DFT results

rev-vdW-DF2 gives orthorhombic KH2SI in Pmma a unit cell volume of 295.4 Å³ and a number of formula units Z of 2.
rVV10 gives trigonal Zr3Se5Te in P3m1 a cell volume of 242.2 Å³ and a number of formula units Z of 1.
OFR2 predicts that tetragonal SrRuSn3 in I4mm has a unit-cell volume (Z = 2) of 253.7 Å³.
r2SCAN gives orthorhombic K2Li14Zr3O14 in Immm a volume of the unit cell of 702.2 Å³, a number of formula units Z of 2 and a volume per atom of 10.64 Å³.
LDA gives hexagonal MoNbAlC in P-6m2 a cell volume V of 108.4 Å³ and a number of atoms in the cell of 8.
PET-OMAD-S (machine-learned potential) gives cubic WS3 in Pm-3m a unit cell volume (Z = 1) of 99.91 Å³.
PET-MAD-S 1.6 (machine-learned potential) predicts that orthorhombic WMoSi4 in Cmmm has a unit cell volume of 159.5 Å³ and a number of formula units Z of 2.
PBEsol predicts that Nb2V4MoMn in Cmmm has a unit cell volume (Z = 2) of 224.0 Å³ and a volume per atom of 14.00 Å³.
PET-MAD-S 1.6 (machine-learned potential) gives hexagonal BaZrSe3 in P63/mmc a conventional cell volume of 288.6 Å³ and a number of formula units Z of 2.
SevenNet-0 (machine-learned potential) gives Cu2ScAlO4 in P2/m a unit cell volume of 93.04 Å³ and a number of atoms in the cell of 8.
r2SCAN predicts that orthorhombic BaCaPd2In4 in Amm2 has a unit-cell volume of 395.7 Å³ and a number of formula units Z of 2.
PBE gives Sc4Rh7Si6 in Im-3m a cell volume V of 519.5 Å³ and a number of atoms in the cell of 34.
MACE-MPA-0 (machine-learned potential) predicts that tetragonal Ti2CuIn in I4/mmm has a unit cell volume (Z = 2) of 135.9 Å³.
r²SCAN+rVV10 predicts that Cs2SiSe4 in C2/m has a volume of the conventional unit cell (28 atoms) of 977.2 Å³.
r2SCAN predicts that tetragonal CoNiIr2 in P4/mmm has a conventional cell volume (Z = 1) of 51.08 Å³.
GFN1-xTB (tight binding) predicts that hexagonal WZrS4 in P-6m2 (remark: doubtful: it relaxed to a cell whose proportions differ from the given one's by over 8%) has a cell volume V of 114.2 Å³ and a number of atoms in the cell of 6.
PBEsol predicts that MoVC in P3m1 has a unit cell volume (Z = 1) of 34.27 Å³.
r²SCAN+rVV10 predicts that monoclinic ZnSe2O4 in P21/c has a cell volume of 187.0 Å³ and a number of atoms in the cell of 14.
r2SCAN predicts that monoclinic In4Se5S in C2/m has a cell volume of 513.2 Å³ and a number of formula units Z of 2.
r2SCAN predicts that orthorhombic Ni2AlSi3 in C2221 has a cell volume of 310.1 Å³ and a number of formula units Z of 4.
MS-B86bl gives rhombohedral Pt in R-3m a cell volume V (hexagonal axes, 9 atoms) of 134.9 Å³.
HISS gives rhombohedral In6GaP7 in R3 a cell volume V (hexagonal axes, 42 atoms) of 1024 Å³.
AM05 gives TiMoVN3 in Imm2 a unit cell volume of 111.2 Å³, a number of atoms in the cell of 12 and a volume per atom of 9.264 Å³.
HSE06 gives double perovskite Sr2InSbO6 a volume of the unit cell of 266.4 Å³, a number of formula units Z of 2 and a volume per atom of 13.32 Å³.